Computed values

[HSE06] monoclinic HfO2 [P21/c], Sr on Hf's site next to Sr on Hf's site (remark: the host may rearrange around Sr_Hf–Sr_Hf(0); the host may rearrange around Sr_Hf(0)): E_bind (positive = bound) for neutral defects = 1.35 eV